Computed values

Cs2Al2As2O7 in Imm2; r2SCAN meta-GGA; energy above hull 0.0 meV/atom; cohesive energy 4.94 eV/atom; density 3.94 g/cm³
Br$_2$I$_2$Pa in Cmmm; r2SCAN+rVV10; energy above hull 54 meV/atom; cohesive energy 3.90 eV/atom; density 5.37 g/cm³; formation energy with spin-orbit coupling -1.346 eV/atom
AgMgPuCl6 in P-31c; r2SCAN+U; energy above hull 40 meV/atom; density 4.21 g/cm³
FrSc$_5$Se$_8$ in C2/m; r2SCAN+rVV10; energy above hull 0.0 meV/atom; density 4.95 g/cm³; formation energy with spin-orbit coupling -1.971 eV/atom
AgK$_3$S$_2$ in R-3c; r2SCAN+rVV10; energy above hull 0.0 meV/atom; cohesive energy 3.06 eV/atom; density 2.58 g/cm³
F$_3$Fe in C2/m; r2SCAN+U+rVV10; energy above hull 120 meV/atom; density 3.55 g/cm³; vs measured: F3Fe (D0_12, R-3c): density 3.52 g/cm³
ordered Rb$_{0.5}$K$_{0.5}$I in R-3m; r2SCAN+rVV10; energy above hull 1 meV/atom; cohesive energy 2.87 eV/atom; density 3.43 g/cm³; formation energy with spin-orbit coupling -1.687 eV/atom
LiP$_5$ in Pna2$_1$; r2SCAN meta-GGA; energy above hull 13 meV/atom; cohesive energy 3.34 eV/atom; density 2.32 g/cm³